Calculated properties

ScPtGa [#194], on the lattice of TiPtGa by DFT-HSE06 => frequency of the lowest Γ-point optical mode (negative values denote imaginary frequencies) 91.70 cm^-1
V₅Ge [#65], at 5 GPa by DFT-HSE06 => frequency of the lowest Γ-point optical mode (negative values denote imaginary frequencies) 143.5 cm^-1
baddeleyite-type TiO2 [P21/c], +4.5% shear strain between [100] and [010] by DFT-r2SCAN => frequency of the lowest Γ-point optical mode (negative values denote imaginary frequencies) 125.5 cm^-1, mean clamped-ion dielectric constant 6.869, static refractive index n(0) averaged over directions 2.621 [lab value: unstrained TiO2 (anatase, I41/amd): refractive index = 2.56 (single crystal, at 589 nm, natural mineral); unstrained TiO2 (rutile, P42/mnm): electronic permittivity = 7.3 (square of refractive index)]
Ga3AlSb3As [Pm] by DFT-PBEsol => frequency of the lowest Γ-point optical mode (negative values denote imaginary frequencies) 41.35 cm^-1